DFT results

compound; space group; method; result
Ba2IrCuS4O2; C2/m; MACE-MPA-0 (machine-learned potential); "unit-cell volume 410.1 Å³; number of formula units Z 2"
In3Pd3Pt3Sc2Zr; Imm2, orthorhombic; DFT-PBEsol; "cell volume V 414.3 Å³; number of formula units Z 2"
AlMgGeN3; P21, monoclinic; DFT (r2SCAN); "unit cell volume 811.4 Å³; number of formula units Z 12"
GaAgY; C2/m, monoclinic; DFT (r2SCAN); cell volume (Z = 4) 252.1 Å³
indium vanadate-I; -; DFT (r2SCAN); "conventional cell volume 662.9 Å³; number of formula units Z 8"
SnPt2S2Se4; P-3m1; rev-vdW-DF2; "unit cell volume 194.5 Å³; number of formula units Z 1"
YIr2Be2; I4/mmm; DFT (r2SCAN); "volume of the unit cell 151.0 Å³; number of atoms in the cell 10"
BiAlBa2O6; Fm-3m, cubic; WC; volume of the conventional unit cell (Z = 4) 545.5 Å³
silicon carbide; R-3m, rhombohedral; rev-vdW-DF2; "conventional cell volume (hexagonal axes, 24 atoms) 271.0 Å³; volume per atom 11.29 Å³"
Ni4Pt3RuSi8; Pm, monoclinic; DFT-PBEsol; unit cell volume (Z = 1) 212.4 Å³
Rh5Ta3; Cmmm, orthorhombic; DFT-PBEsol; unit cell volume (Z = 2) 239.2 Å³
Pb2MnO4; P-421c; r2SCAN0; "unit cell volume 836.6 Å³; number of formula units Z 8"
Y6C3TeS2; C2/m, monoclinic; DFT (r2SCAN); volume of the unit cell (Z = 2) 486.0 Å³
La8As2Sb2SeS3; C2/m, monoclinic; DFT-PBEsol; "conventional cell volume 898.3 Å³; number of atoms in the cell 32"
Tl2Nb4C3; P-3m1, trigonal; DFT (r2SCAN); "unit cell volume 135.3 Å³; number of atoms in the cell 9"
CrCuF6; P-1, triclinic; hybrid DFT (HSE06); "unit cell volume 102.8 Å³; number of formula units Z 1; volume per atom 12.85 Å³"
In2NAs; R3m; DFT-PBEsol; conventional cell volume (hexagonal axes, 12 atoms) 255.3 Å³
LiCl3; R-3m, rhombohedral; DFT (r2SCAN); "unit cell volume (hexagonal axes) 270.5 Å³; number of formula units Z 3"
Ag6PAs; P-6m2; PET-OMAD-S (machine-learned potential); "unit cell volume 140.7 Å³; number of formula units Z 1"
Ni6Zr7; R-3m, rhombohedral; optPBE-vdW; "conventional cell volume (hexagonal axes) 655.0 Å³; number of atoms in the cell 39"
CaCu2GeSe4; I-42m, tetragonal; PET-OMat-S (machine-learned potential); "volume of the unit cell 393.8 Å³; number of atoms in the cell 16"
Li2ThN2; P-3m1; DFT (r2SCAN); "volume of the conventional unit cell 65.00 Å³; number of formula units Z 1; volume per atom 13.00 Å³"
TiZnAl; Immm; DFT (r2SCAN); volume of the unit cell (Z = 4) 183.7 Å³
Sr4Hf3SnO12; P-1; DFT (r2SCAN); cell volume V (20 atoms) 271.0 Å³